r2SCAN run on BaPbSi2O6 (Cmcm, no. 63), point defect V_O⁰, 16h position, fractional coordinates 0.24, 0.15, 0.05, under oxygen-rich conditions finished: unrelaxed formation energy = 5.77 eV, change of net moment = 0.0 μB
r2SCAN run on aluminum vanadium oxide AlV3O9 (C2/c, no. 15), point defect v_V⁰, 4e (0, 0.49, 0.25), V-rich environment finished: unrelaxed formation energy = 16.52 eV, change of net moment = 1 μB
r2SCAN run on eta-Ti4Cu2O, point defect V_Ti⁰, 16c site (0, 0, 0), under Ti-rich conditions finished: unrelaxed formation energy = 2.60 eV, change of net moment = 0.6 μB
r2SCAN run on weberite-type Y3TaO7 (C2221, no. 20), point defect V_Y⁰, 8c site (0.23, 0.27, 0.26), under Y-rich conditions finished: unrelaxed formation energy = 15.83 eV, change of net moment = 1 μB
r2SCAN run on beta1-Cu3Al, point defect V_Al⁰, Al-rich finished: unrelaxed formation energy = 2.09 eV, change of net moment = 0.0 μB
r2SCAN run on tantalum sulfide Ta6S (P-1, no. 2), point defect V_Ta⁰, Wyckoff position 2i (0.0, 0.37, 0.29), Ta-rich limit finished: unrelaxed formation energy = 3.25 eV, change of net moment = 0.0 μB
r2SCAN run on aluminum vanadium oxide AlVO4 (P-1, no. 2), point defect v_O⁰, Wyckoff position 2i (0.16, 0.6, 0.93), O-rich limit finished: unrelaxed formation energy = 5.35 eV, change of net moment = 2 μB
r2SCAN run on iron titanium sulfide FeTi4S8 (C2/m, no. 12), point defect V_Ti⁰, Wyckoff position 4i (0.26, 0, 0.01), Ti-rich limit finished: unrelaxed formation energy = 5.15 eV, change of net moment = 3 μB